Computed values

AM05 gives LiAg4Cu (space group Amm2, orthorhombic) (remark: doubtful: it includes the strain energy of another functional's geometry) an alloy formation enthalpy from the Amm2 parent compounds Ag5Cu and Li5Cu of -62.81 meV/atom.